Calculations on CsSr(N3)3 (C2/c, No. 15) with DFT (r2SCAN) yield a unit cell volume (44 atoms) of 730.8 Å³ and a volume per atom of 16.61 Å³.
With DFT (r2SCAN), we obtain for RuIr3O8 (C2/m) a unit cell volume of 256.2 Å³ and a number of atoms in the cell of 24.
Calculations on the Ag-Cu compound AgCu (P4/mmm, No. 123) with DFT (PBEsol) yield a unit cell volume of 28.12 Å³ and a number of formula units Z of 1.
Calculations on Bi2Ge2Te5 (P3m1, No. 156) with DFT (r2SCAN) yield a unit cell volume (Z = 1) of 291.9 Å³ and a volume per atom of 32.43 Å³.
With DFT (r2SCAN), we obtain for double perovskite Ba2YRuO6 a volume of the conventional unit cell of 582.8 Å³ and a number of atoms in the cell of 40.
Calculations on HfZrSe2Te2 (Cm) with vdW-DF-cx yield a conventional cell volume (12 atoms) of 322.6 Å³ and a volume per atom of 26.88 Å³.
With DFT (r2SCAN), we obtain for Rh2GeP (Pmc2_1, No. 26) a volume of the unit cell (8 atoms) of 116.2 Å³ and a volume per atom of 14.53 Å³.
With DFT (r2SCAN), we obtain for MnAlSi (I4mm) a cell volume V (Z = 2) of 71.25 Å³ and a volume per atom of 11.87 Å³.